DFT results

r²SCAN run on monoclinic BaRh2Si2 in P21/c, (110) facet (remark: on (110), next to Ba, Rh and Si) finished: r2SCAN activation energy for dissociation of adsorbed N2 = 2.57 eV, DFT-r2SCAN reaction barrier for N2 dissociation starting from the free molecule and clean surface = 1.91 eV, r2SCAN dissociative adsorption energy of N2 (adjacent fragments) = 0.19 eV, r2SCAN transition-state energy for N2 dissociation = 1.907 eV